r2SCAN+rVV10 run on CsLi2Sb in #63 finished: E_f = -0.66 eV per atom
BLYP run on Ba2SH2 in #164, external pressure of 8 GPa (remark: without LO-TO splitting) finished: top zone-centre optical mode = 872 cm-1
r2SCAN+rVV10 run on magnesium indium selenide in #111 finished: V/N = 28.1 Å³ per atom
hybrid DFT (HSE06) run on Rb2Zr(PO4)2 in #147 finished: computed bandgap = 6.38 eV
r2SCAN+rVV10 run on cubic CdS (110)/tetragonal CuGaSe2 (101) junction finished: interface separation energy = 0.531 J/m^2, minimum interfacial distance = 2.18 Å, interfacial dipole energy = 0.289 eV
DFT (r2SCAN) run on L10 CoNi in P4/mmm finished: density = 9.20 g/cc, ΔE vs. competing phases = 11 meV/atom, cohesive energy = 4.68 eV per atom, Fermi-level density of states = 0.61 per eV per atom
DFT (r2SCAN) run on Mn6CN2 in P-31m finished: bulk modulus B0 = 93 GPa
DFT (r2SCAN) run on CaAg2IrF8 in #10 finished: Curie temperature (Tc) = 84 K, TMF = 163 K, Curie-Weiss temperature θCW = 163 K, total magnon bandwidth W_mag = 193 meV
DFT (r2SCAN) run on RbRuIrAs2 in #119 finished: DOS at EF with SOC = 0.24 per eV per atom
r2SCAN+U run on Ca2LaFe2GaO8 in #6 finished: magnetization M = 0.00 Bohr magnetons per atom
DFT (r2SCAN) run on Hg3SnSe2F6 in #12 finished: mean Bader effective charge QB of Hg = 0.68 e, mean Bader effective charge QB of Sn = 2.82 e, mean Bader effective charge QB of Se = -0.13 e, mean Bader effective charge QB of F = -0.76 e
DFT (PBEsol) run on Sc4PdPt2Ga in #166, -1.5% [0001] uniaxial strain finished: V/N = 17.5 Å³ per atom
r2SCAN + spin-orbit coupling run on LiSr3TaO6 in R-3c, holes finished: peak relaxation-time-normalized power factor at 300 K = 15 ×10¹⁰ W/(m K² s), peak relaxation-time-normalized power factor at 600 K = 21 ×10¹⁰ W/(m K² s), peak relaxation-time-normalized power factor at 900 K = 22 ×10¹⁰ W/(m K² s)
DFT (r2SCAN) run on non-crystalline La2O3-Al2O3-TiO2 (23 mol% TiO2 and 18.6 mol% Al2O3, balance La2O3) (remark: a learned potential made the glass) finished: static relative permittivity = 22.299
DFT (PBEsol) run on lanthanum dititanate in #12 finished: lowest zone-center optical phonon frequency (negative if imaginary) = 77.84 cm-1
r2SCAN+rVV10 with HSE06 band edges run on Fm-3m PbS(110) on Pnma GeS(100), fit 3 finished: valence band offset (PbS relative to GeS) = 0.719 eV, conduction band offset (PbS relative to GeS) = -0.526 eV